ScB₂N₃ in C2/m | r2SCAN+rVV10 | unit-cell volume 258.2 Å³ | number of atoms in the cell 24
PdSbAs in Pmn2₁ | HISS | unit-cell volume 124.4 Å³ | number of atoms in the cell 6 | volume per atom 20.73 Å³